DFT results

W2InNaO8 (P2/c)
functional: r2SCAN
mass density: 7.10 g/cc
decomposition energy (negative if stable): -31 meV/atom
atomization energy per atom: 5.78 eV per atom
experiment: density = 7.13 g/cm³

V5Zr5Si6 (Amm2)
functional: r2SCAN
E_form: -0.7 eV per atom

CuLu2O4 (I4/mmm)
functional: PBEsol
wavenumber of the lowest-lying optical phonon at the Brillouin zone centre (negative if imaginary): 62.14 1/cm

In2La2BaS7 (Pbam)
functional: r2SCAN
number of 5p electrons per barium atom in filled states: 6.0
mean energy of the filled barium 5p states measured from the valence band edge: -12.38 eV
number of 5d electrons per lanthanum atom in filled states: 1.7
number of 4f electrons per lanthanum atom in filled states: 0.2
mean energy of the filled lanthanum 4f states measured from the valence band edge: -1.42 eV
number of 5s electrons per indium atom in filled states: 0.9

AlGa3Ca2(010) surface (Cm), film thickness 6.7 Å
functional: r2SCAN
remark: doubtful
mean density of states in a window of roughly ±0.2 eV centred on EF: 0.484 states/eV per atom

Lu(SeO3)F (P21/c)
functional: r2SCAN
number of 5d electrons per lutetium atom in filled states: 1.1
mean energy of the filled lutetium 5d states measured from the valence band edge: -3.69 eV
number of 4f electrons per lutetium atom in filled states: 14
mean energy of the filled lutetium 4f states measured from the valence band edge: -2.06 eV
number of 4p electrons per selenium atom in filled states: 2.1
mean energy of the filled selenium 4p states measured from the valence band edge: -4.74 eV

Ga2SSe2 (Cc)
functional: r2SCAN
bulk modulus B0: 35 GPa

SrBa2Sb2 (P4/mbm)
functional: r²SCAN+rVV10
imaginary dielectric function ε2 (interband only) at 3 eV: 11
imaginary dielectric function ε2 (interband only) at 5 eV: 6.7

Pnma SnS(100) on Pmc21 ScAlN2(100) [wurtzite (11-20)]
functional: r²SCAN+rVV10 with HSE06 band edges
Ev(SnS) - Ev(ScAlN2): 1.11 eV
Ec(SnS) - Ec(ScAlN2): -1.87 eV

RhNbAs (Pnma)
functional: r2SCAN
EFG Vzz (As): 2.79 ×10²¹ V/m²
asymmetry parameter η of the As EFG tensor: 0.64
magnitude of the As quadrupole coupling constant: 21.0 MHz
highest ν_NQR(As): 11.2 MHz

Sn4Li5Na (R3m)
functional: r2SCAN
intensity reflection coefficient at 450 nm: 47 %
intensity reflection coefficient at 550 nm: 43 %
intensity reflection coefficient at 633 nm: 39 %
intensity reflection coefficient at 650 nm: 39 %

MoTeO6 (R-3)
functional: r2SCAN
ε(0): 54

Ge2Sn4SiC (Amm2), uniaxial [100] strain of +1.6%
functional: MS0
volume: 25 Å³/atom

Th2SrH6 (P-3m1)
functional: r2SCAN
E_form: -0.6 eV per atom

amorphous 81HfO2–19Al2O3 (mol%)
functional: r2SCAN
remark: a learned potential made the glass
total dielectric constant (electronic + ionic): 15.989

CaGeO3 wollastonite (P-1), F on O's site, site 2i at 0.23 0.64 0.54
functional: r²SCAN with HSE06 band edges
zero-phonon line (ZPL) for hole capture at q = -1: 3.17 eV
Franck–Condon relaxation energy on hole trapping by the -1 charge state: 1.49 eV
average vibrational quantum for hole capture by a center of charge -1: 50 meV
lower limit of the Huang-Rhys parameter for hole capture at q = -1: 29.8
classical NMP hole-capture barrier (initial charge state -1): 0.47 eV
PL peak position for radiative hole capture by the -1 charge state: 1.68 eV

CaSr2Ge2N2(30-1) surface (P2_1/m)
functional: r2SCAN
E_surf: 0.8 J/m2

hexagonal FeGe(10-13) surface (P6/mmm)
functional: r2SCAN
work function φ: 4.7 eV

Al10Pd2La (Fmmm)
functional: r2SCAN
unscreened Drude plasma frequency ħω_p: 5.14 eV
smallest principal Drude plasma energy ħω_p: 4.19 eV
position of the lowest plasmon resonance: 15.00 eV
plasmonic figure of merit −ε′/ε″ at 633 nm: 0.55
percentage of solar radiation absorbed by an opaque slab: 27 %
T_lum (film thickness 10 nm): 14 %

Ti2Ba5N6 (P-1)
functional: r²SCAN+SOC
undoped Seebeck coefficient at 900 K: -750 μV/K

CoRuZrSc(110) surface (F-43m), film thickness 4.5 Å
functional: PBEsol+DMFT
max. long-lived d moment (PM state): 0.240 μ_B
largest instantaneous d-electron local moment: 1.470 μ_B
quasiparticle mass enhancement 1/Z: 1.186

PaHSe2 (R3m)
functional: r²SCAN+rVV10
ab-plane hole mass: 4.2 m0
m*h,∥c: 0.48 m0

Tl3Sr2NpSe6 (C2/m)
functional: r²SCAN+rVV10
nearest-neighbour bond length d(Np–Se): 2.76 Å
nearest-neighbour bond length d(Sr–Se): 3.08 Å
nearest-neighbour bond length d(Tl–Se): 3.20 Å

InSeS (P2_1/c), calculated at 300 K
functional: r²SCAN+rVV10
cutoff frequency for 50% of the phonon heat transport in 100 nm grains: 42 1/cm
cutoff frequency for 90% of the phonon heat transport in 100 nm grains: 102 1/cm